DFT results

With LDA, we obtain for TlAl3P4 [P3m1] a B_0 of 80 GPa.